Calculated properties

formula  space group  theory  result
Ti<sub>2</sub>MoAlC<sub>2</sub>  P6<sub>3</sub>mc, hexagonal  RPBE  cell volume 152.3 Å³; number of formula units Z 2
PdBi  P63/mmc  LDA  cell volume (Z = 2) 85.77 Å³; volume per atom 21.44 Å³
Lu2CuFeO5  P-6m2  r2SCAN+U  cell volume 118.9 Å³; number of formula units Z 1
Ta3Ni2  I4/mmm  GGA-PBEsol  cell volume 148.1 Å³; number of atoms in the cell 10
Sr2BiF  Cmce  r2SCAN+rVV10  cell volume 976.3 Å³; number of formula units Z 8; volume per atom 30.51 Å³
wurtzite GaN  P63mc  WC  cell volume 46.10 Å³; number of formula units Z 2
BaCd<sub>2</sub>Bi<sub>2</sub>  P-3m1, trigonal  r2SCAN+rVV10  cell volume (5 atoms) 170.4 Å³
SnO  Pmn2<sub>1</sub>, orthorhombic  PBE+D3(BJ)  cell volume 74.17 Å³; number of formula units Z 2
CsRbZrF<sub>6</sub>  F-43m, cubic  r²SCAN  cell volume 856.8 Å³; number of atoms in the cell 36
ReGe<sub>2</sub>  I4/mmm, tetragonal  r²SCAN  cell volume 88.98 Å³; number of atoms in the cell 6
ScSn<sub>2</sub>  I4<sub>1</sub>/amd, tetragonal  r²SCAN  cell volume 564.7 Å³; number of formula units Z 8
In<sub>2</sub>Al<sub>3</sub>P<sub>4</sub>As  R3m, rhombohedral  HSE12s  cell volume (hexagonal axes) 687.0 Å³; number of formula units Z 3